First-principles data

* Mg5CuY (P4/mmm): r2SCAN+rVV10+SOC cell volume 158.9 Å³, number of formula units Z 1
* Zn2Hg3CdSe6 (P3m1): SevenNet-l3i5 (machine-learned potential) unit cell volume (Z = 1) 339.5 Å³, volume per atom 28.29 Å³
* In4CdZnO8 (F-43m): LDA cell volume 733.4 Å³, number of formula units Z 4
* GaAgSc (Imm2): PET-OMat-S (machine-learned potential) cell volume V 227.0 Å³, number of formula units Z 4
* Mg3ZnN (Pm-3m): r²SCAN cell volume V (5 atoms) 76.65 Å³, volume per atom 15.33 Å³
* uranium diantimonide (P4/nmm): r²SCAN volume of the conventional unit cell 165.1 Å³, number of atoms in the cell 6
* KAlSiS4 (I-4): r2SCAN+rVV10 volume of the conventional unit cell (Z = 2) 356.9 Å³
* AgAuCu2 (Pmm2): EAM (force field) cell volume V 58.92 Å³, number of formula units Z 1
* CsRbNa2BrCl3 (Cm): r²SCAN unit cell volume (16 atoms) 515.5 Å³
* indium nitride (P63/mmc): PBE cell volume (4 atoms) 55.13 Å³
* Sn3ZrO8 (P2): SevenNet-l3i5+D3(BJ) (machine-learned potential) volume of the unit cell 147.9 Å³, number of formula units Z 1
* PdFeF4 (Cmmm): r2SCAN+U unit cell volume 157.4 Å³, number of atoms in the cell 12
* Ga2Al2PAs3 (Pmm2): PET-OMat-S (machine-learned potential) unit-cell volume (8 atoms) 183.4 Å³
* Zn2SSe (Cm): r²SCAN cell volume V 337.8 Å³, number of formula units Z 4, volume per atom 21.11 Å³
* NbTaCN (P3m1): PBEsol unit cell volume 132.8 Å³, number of formula units Z 3, volume per atom 11.07 Å³
* Zn4MgO5 (I4/m): HSE06 unit cell volume 193.4 Å³, number of formula units Z 2